Simulation summary

orthorhombic VO (P21212)
functional: r2SCAN+U
largest atomic magnetic moment: 1.98 μ_B
J_s: 0.00 T